Computed values

Sr2WO4 [Fmmm]
functional: TM
volume of the unit cell: 398.4 Å³
number of atoms in the cell: 28